Computed values

Within LDA, ordered ScSe0.5S0.5 (R-3m, rhombohedral) is found to have a density of 4.69 g/cm³, an energy above competing phases of 50 meV/atom and a states at Fermi level of 0.48 per eV per atom.
Y4SnGe3 (Cm) was studied in r2SCAN, where its density equals 5.995 g/cm³, its mean distance to the nearest neighbour equals 2.860 Å, its lattice constant a equals 8.716 Å, its lattice constant b equals 8.067 Å, its lattice constant c equals 5.876 Å and its β of the conventional cell equals 111.8 °.
Within r2SCAN, PdAu2 (P-3m1, trigonal) is found to have a density of 16.65 g/cm³, an energy above competing phases of 41 meV/atom, a cohesive energy of 3.71 eV/atom and a states at Fermi level of 0.39 per eV per atom.
Li3MoO4 (P-1, triclinic) was studied in r2SCAN, where its density equals 4.18 g/cm³, its energy above competing phases equals 20 meV/atom and its cohesive energy equals 4.96 eV/atom.
Within r2SCAN+U, LiWOF4 (P4/n, tetragonal) is found to have a density of 5.27 g/cm³ and an energy above competing phases of -8 meV/atom.
Within r2SCAN, NbMoSn2S8 (C2/m, monoclinic) is found to have a density of 4.148 g/cm³, a mean distance to the nearest neighbour of 2.458 Å, a lattice constant a of 12.60 Å, a lattice constant b of 7.494 Å, a lattice constant c of 6.889 Å and a β of the conventional cell of 122.8 °.
Within r2SCAN, FeGa4 (I-43d) is found to have a density of 6.22 g/cm³, an energy above competing phases of 64 meV/atom, a cohesive energy of 3.22 eV/atom and a states at Fermi level of 0.22 per eV per atom.
Within r2SCAN, NaSr4GeSe4 (P-4) is found to have a density of 4.20 g/cm³, an energy above competing phases of 52 meV/atom and a cohesive energy of 4.12 eV/atom.
amorphous As15Te85 was studied in r2SCAN+rVV10, where its density equals 5.611 g/cm³, its Young's modulus equals 17.878 GPa, its mean coordination equals 2.365 and its mean bond length equals 2.777 Å.
AlTiAsO6 (P321, trigonal) was studied in r2SCAN, where its density equals 4.81 g/cm³, its energy above competing phases equals 46 meV/atom and its cohesive energy equals 5.65 eV/atom.
Within PBEsol, Mn2HgGa (P4/mmm, tetragonal) is found to have a density of 10.76 g/cm³, a mean distance to the nearest neighbour of 2.730 Å, a lattice constant a of 3.938 Å, a lattice constant c of 3.781 Å and a mean distance from the Hg site to its 12 nearest neighbours of 2.748 Å.
Fe3Al (triiron aluminide) (I4/mmm, tetragonal) was studied in r2SCAN, where its density equals 6.66 g/cm³. When Fe3Al (DO3, Fm-3m) is measured, the density is 6720 kg/m³, or 6.72 g/cm³ (nominal Fe3Al, alloy listed with about 2.5 wt% Cr and 1 wt% Nb).